First-principles data

1. Cs₃SiF₇ (space group No. 127): r²SCAN unit cell volume 420.9 Å³, number of atoms in the cell 22
2. BaAl2C2 (space group P-3m1): r2SCAN+D3(BJ) unit cell volume (Z = 1) 76.17 Å³
3. KLaHf₂O₆ (space group No. 225): GGA-PBE unit cell volume (40 atoms) 567.9 Å³
4. CaRuSi₂ (space group No. 123): GGA-PBEsol unit cell volume (Z = 1) 63.95 Å³, volume per atom 15.99 Å³
5. Ti4MnIr (space group P4/mmm): GGA-PBEsol unit cell volume (Z = 1) 86.55 Å³
6. TlGeTe₂ (space group No. 113): r2SCAN+rVV10 unit cell volume (32 atoms) 1108 Å³
7. CsCuMnF₆ (space group No. 15): r²SCAN unit cell volume 559.8 Å³, number of formula units Z 4, volume per atom 15.55 Å³
8. C₁₆H₂₀Cl₂N₄O₄ (space group No. 5): r2SCAN+rVV10 unit cell volume 878.6 Å³, number of formula units Z 2
9. Sc₂TiN₃ (space group No. 71): r²SCAN unit cell volume (12 atoms) 127.6 Å³
10. Mo₂CuGa (space group No. 47): GGA-PBEsol unit cell volume 56.35 Å³, number of atoms in the cell 4
11. Li₄CuBr₅ (space group No. 160): PET-MAD-S 1.6 (machine-learned potential) unit cell volume (hexagonal axes) 726.8 Å³, number of formula units Z 3
12. MgRhPtAl (space group No. 216): r²SCAN unit cell volume (16 atoms) 226.7 Å³, volume per atom 14.17 Å³